Calculated properties

C5H12N2O3 [P2/c]
functional: r2SCAN+rVV10
2p-projected electron count per C site in the occupied bands: 2.5
C 2p-band center vs. VBM (occupied states): -5.37 eV
1s-projected electron count per H site in the occupied bands: 0.6
H 1s-band center vs. VBM (occupied states): -5.74 eV
2p-projected electron count per O site in the occupied bands: 4.6
O 2p-band center vs. VBM (occupied states): -3.31 eV